Compound, Symmetry, Functional, Remark, Result
magnesium rhodium ruthenium oxide (MgRh2RuO6), #146, r2SCAN, -, total spin moment 2.0 μB/formula unit
ZnGa2GeN4, Pmn21, PBE, -, net moment 0.00 μB/formula unit
lanthanum gadolinium hafnium oxide (La3GdHf4O14), #166, r2SCAN, -, magnetic moment 7.00 μB/formula unit
RbAgMnI4, I-4, r2SCAN+U, -, magnetic moment 0.00 μB per formula unit
hafnium zirconium vanadium nitride (HfZr2VN4), #99, BLYP, another spin order may be lower, magnetic moment per formula unit 1.72 μB
cupric chloride, #14, r2SCAN, other calculations of this phase find no net moment, total spin moment 1.00 μB per formula unit
Ti4Co6Rh2In3Ge, #166, r2SCAN, the magnetic order is undecided, magnetic moment 0.00 μB per formula unit
scandium trifluoride, #62, r2SCAN, -, magnetic moment 0.00 μB per formula unit
manganese iron silicide (MnFe3Si), #160, r2SCAN, -, total magnetic moment 9.59 μB per formula unit
strontium magnesium manganese germanide (Sr2Mg2Mn2Ge3), #107, r2SCAN, -, total magnetic moment 0.00 μB per formula unit
CoPt2Pd5, I4/mmm, MS0, doubtful; another spin order may be lower, total spin moment per formula unit 4.33 μB
Sc3Hf2ZrFeTe2, #38, PBE, doubtful; another spin order may be lower, magnetic moment 0.53 μB per formula unit
vanadium tungsten boride (VW4B3), #63, r2SCAN, -, net magnetic moment 0.00 μB per formula unit
PrPd2Hg4Tl3, I-4m2, r2SCAN+rVV10, 4f moments left out, total spin moment 0.00 μB/formula unit
BaCuAl3Si3O12, #147, r2SCAN, -, magnetic moment per formula unit 0.00 μB
Cu2Co3Pt intermetallic, #65, revPBE, another spin order may be lower, magnetic moment 5.15 μB/formula unit